formula  space group  theory  unit-cell volume [Å³]  number of atoms in the cell
LaPdIn5  P4/mmm  DFT (r2SCAN)  173.0  7